Calculated properties

Task: estimate the r2SCAN + SOC result for hP12-WB2 [P63/mmc] (remark: The undoped crystal's own electrons and holes change the coefficient by 10 μV/K or more up to 10²¹ per cm³ at 300 K, up to 10²¹ at 600 K and up to 10²¹ at 900 K, and the second set's often at heavier doping and lower temperature too. Those values, of which some even have their sign reversed, hang on the overlap, and on giving electrons and holes the same relaxation time. r2SCAN can close a real gap).
Answer: a-axis electrical conductivity per relaxation time σ/τ of the undoped material at 300 K 520 ×10¹⁸ per Ω m s, a-axis electrical conductivity per relaxation time σ/τ of the undoped material at 600 K 520 ×10¹⁸ per Ω m s, a-axis electrical conductivity per relaxation time σ/τ of the undoped material at 900 K 520 ×10¹⁸ per Ω m s, relaxation-time-normalized electrical conductivity of the undoped crystal parallel to the c axis at 300 K 860 ×10¹⁸ per Ω m s, relaxation-time-normalized electrical conductivity of the undoped crystal parallel to the c axis at 600 K 870 ×10¹⁸ per Ω m s and relaxation-time-normalized electrical conductivity of the undoped crystal parallel to the c axis at 900 K 870 ×10¹⁸ per Ω m s

Task: estimate the DFT-r2SCAN result for tetragonal ZnAu₂LaSi [I4̄m2, no. 119].
Answer: cell volume per atom 20.4 Å³/atom

Task: estimate the r2SCAN + SOC result for tetragonal Ir₆MnW [P4/mmm, no. 123].
Answer: magnetic polarization J (spin only) 0.36 T

Q: What does r2SCAN+rVV10 give for Pd₃Sn(100) [Pm3̄m]/InGaSb₂(001) [P4̄m2] [zincblende (100)]?
A: The shortest distance across the interface is 2.49 Å and the interface dipole is 0.629 eV.

Q: What does DFT-r2SCAN give for Lu3Au3Sb4 [I-43d]?
A: The distance between the nearest gold and antimony atoms is 2.76 Å and the distance between the nearest lutetium and gold atoms is 3.00 Å.

Q: What does r2SCAN with HSE06 band edges give for a nickel dopant on a copper site in α-Cu₂BaSe₂ (4c site (0.08, 0.25, 0.46))?
A: The zero-phonon line for hole capture in charge state -1 is 1.14 eV, the Franck–Condon shift for hole capture at charge -1 is 0.17 eV, the ⟨ħω⟩ (h⁺ capture, initial q = -1) is 15 meV, the Huang–Rhys factor S (lower bound, hole capture, q = -1) is 11.8, the classical activation barrier to radiationless hole capture at a centre of charge -1 is 1.35 eV and the PL band maximum ħω_max for radiative capture of a VBM hole in charge state -1 is 0.97 eV.

Q: What does DFT-r2SCAN give for orthorhombic Sr₃BaSi₂ [Pmc2₁, no. 26]?
A: The electric field gradient V_zz at Ba is 6.30 ×10²¹ V/m², the η of the EFG at Ba is 0.34, the absolute value of eQV_zz/h at the barium nucleus is 36.0 MHz and the highest pure quadrupole resonance frequency of barium is 18.3 MHz.

Task: estimate the DFT-r2SCAN result for Y3RhPd2InSn2 [Amm2].
Answer: bare plasma frequency ω_pl 3.48 eV, root mean square (RMS) electron velocity on the Fermi surface 4.66 ×10⁵ m/s, electrical resistivity times electron MFP 19.6 ×10⁻¹⁶ Ω m², ω_p,min 2.56 eV, ω_p,max 4.54 eV and ρ × λ (best axis) 11.6 ×10⁻¹⁶ Ω m²

Task: estimate the DFT-r2SCAN result for cuspidine-type Ga₂Nd₄O₉.
Answer: C11 190 GPa, C12 85.6 GPa, C13 90.2 GPa, C22 218 GPa, C23 94.0 GPa and C33 177 GPa

Q: What does DD-RSH-CAM give for a potassium dopant on a barium site in orthorhombic Zn₂BaSi₂O₇ [Cmcm, no. 63] (remark: further charges may be stable)?
A: The trap level E_t − E_v (0/-) is 2.27 eV and the trap depth E_c − E_t (0/-) is 5.38 eV.

Task: estimate the DFT-r2SCAN result for orthorhombic In₉Ni₄Y₁₁ [Cmmm, no. 65].
Answer: electric field gradient V_zz at Ni 5.64 ×10²¹ V/m², η of the EFG at Ni 0.63, absolute value of eQV_zz/h at the nickel nucleus 22.1 MHz and highest pure quadrupole resonance frequency of nickel 11.8 MHz

Task: estimate the DFT-PBEsol result for rhombohedral HfSc₂N₂ [R3̄m, no. 166].
Answer: incompressibility 146 GPa

Task: estimate the DFT-r2SCAN result for monoclinic ZnCd₂Te₃ [Cc, no. 9] (remark: signs depend on the cell's orientation).
Answer: second-order nonlinear coefficient d33 72.8 pm/V, second-order nonlinear coefficient d11 -53.3 pm/V, second-order nonlinear coefficient d12 52.4 pm/V, second-order nonlinear coefficient d32 -37.3 pm/V, second-order nonlinear coefficient d31 -36.8 pm/V and second-order nonlinear coefficient d13 0.81 pm/V

Q: What does optB86b-vdW give for Ag substituting for Cu (site 3 of 3) in NiCu2Zn3 [P-3m1] (1 in 12) (remark: doubtful: it includes the strain energy of another functional's geometry)?
A: The substitutional energy is 0.34 eV.

Q: What does DFT-r2SCAN give for orthorhombic Al₂Ag₃Sr [Pnma, no. 62]?
A: The DOS at the Fermi level is 0.43 per eV per atom.

Task: estimate the DFT-r2SCAN result for MnFeIrGa [F-43m].
Answer: magnetic moment 0.00 Bohr magnetons per atom

Task: estimate the an optimally tuned hybrid (PBE-based, with a spin-orbit correction) result for tetragonal TcLaNa₁₄Si₄O₂₀ [I4̄, no. 82].
Answer: offset of the lowest direct gap above the band gap, calculated with the optimally tuned hybrid 0.00 eV

Q: What does r2SCAN + SOC give for holes in KAs4O6Cl [P6/mmm]?
A: The (S²σ/τ)_max at T = 300 K is 25 ×10¹⁰ W/(m K² s), the (S²σ/τ)_max at T = 600 K is 38 ×10¹⁰ W/(m K² s) and the (S²σ/τ)_max at T = 900 K is 42 ×10¹⁰ W/(m K² s).

Task: estimate the DFT-PBEsol result for orthorhombic Al₃NP₂ [Imm2, no. 44] (under 15 GPa).
Answer: cell volume per atom 14.7 Å³/atom

Task: estimate the r2SCAN+rVV10 with HSE06 band edges result for the monolayer InSe/Mo(110) interface (remark: the sheet didn't stay whole; this method failed a lab check: a barrier's change between two contacts, against spectra).
Answer: φ_Bn 0.947 eV and φ_Bp 1.47 eV

Q: What does DFT-r2SCAN give for trigonal Cu₂Pd₇ [P3̄1m, no. 162]?
A: The formation enthalpy is -0.04 eV atom⁻¹.

Task: estimate the DFT-r2SCAN result for a (001) slab of perovskite RuYO₃ (terminated by 2 O over O).
Answer: outward relaxation of surface O atoms relative to the slab center -0.14 Å

Task: estimate the DFT-r2SCAN result for hexagonal Pr₃WO₉B [P6₃, no. 173].
Answer: average atomic basin volume of praseodymium from Bader analysis 16.8 Å^3, average atomic basin volume of tungsten from Bader analysis 9.0 Å^3, average atomic basin volume of boron from Bader analysis 1.4 Å^3 and average atomic basin volume of oxygen from Bader analysis 13.9 Å^3

Task: estimate the DFT-r2SCAN result for orthorhombic HfLa₂O₄ [Pnma, no. 62].
Answer: magnetic moment 0.00 Bohr magnetons per atom

Task: estimate the DFT-HSE06 result for Si vacancy in MgGa2SiAs4 [I-42m].
Answer: trap level E_t − E_v (2+/0) 0.69 eV, trap depth E_c − E_t (2+/0) 0.86 eV, trap level E_t − E_v (0/-) 1.24 eV, trap depth E_c − E_t (0/-) 0.32 eV, trap level E_t − E_v (-/2-) 1.33 eV and trap depth E_c − E_t (-/2-) 0.22 eV

Q: What does DFT-r2SCAN give for a (101̄0) slab of hexagonal cesium auride oxide [P6₃/mmc, no. 194] (13.4 Å slab)?
A: The mean distance to the closest neighbouring atom is 3.000 Å, the film thickness (nucleus to nucleus) is 11.21 Å and the shortest interatomic contact is 2.780 Å.

Task: estimate the r2SCAN+rVV10 result for PuC10O2N2H10Cl4 [P-1].
Answer: incompressibility 19 GPa

Q: What does DFT-r2SCAN give for Sc2Zr2O7 [C2/m]?
A: The theoretical density is 3.96 g/cm3.

Q: What does r2SCAN+U give for CsBe2TiF8 [P-1]?
A: The absolute value of eQV_zz/h at the beryllium nucleus is 0.503 MHz, the highest pure quadrupole resonance frequency of beryllium is 0.254 MHz, the electric field gradient V_zz at Ti is 9.16 ×10²¹ V/m², the η of the EFG at Ti is 0.11, the absolute value of eQV_zz/h at the titanium nucleus is 54.7 MHz and the highest pure quadrupole resonance frequency of titanium is 11.7 MHz.

Q: What does DFT-r2SCAN give for orthorhombic NbAg₃Te₂S₂ [Cmm2, no. 35]?
A: The Kurtz–Perry effective second-harmonic generation coefficient d_KP is 10.5 pm/V, the max. d_SHG (all polarizations parallel) is 15.6 pm/V and the Miller coefficient is 0.079 pm/V.

Q: What does DFT-PBEsol give for Ga3Al2P4Sb [Imm2] (+3% biaxial strain in the (001) plane)?
A: The calculated bandgap energy is 0.61 eV.

Task: estimate the DFT-PBEsol result for rhombohedral In₂CaGeO₆ [R3̄, no. 148] (ordered R3̄ structure with 20% unlike-atom pairs).
Answer: cell volume per atom 11.6 Å³/atom